Task: estimate the HSE06 result for P substituting for Te (site 1 of 2) in Ge4SSeTe2 (R3m, No. 160) (1 out of 8).
Answer: computed largest spacing between adjacent energy levels near the Fermi level 0.326 eV and computed electronic gap between occupied and empty levels 0.000 eV